* tetragonal Cs$_4$InSbBr$_{12}$ (space group P4/mmm, tetragonal): r2SCAN+rVV10 number of 5p electrons per cesium atom in filled states 6.0, centroid of the occupied Cs 5p PDOS (E$_{VBM}$ = 0) -6.75 eV, number of 5s electrons per indium atom in filled states 0.9, centroid of the occupied In 5s PDOS (E$_{VBM}$ = 0) -5.27 eV, number of 5p electrons per indium atom in filled states 1.5, number of 5s electrons per antimony atom in filled states 1.4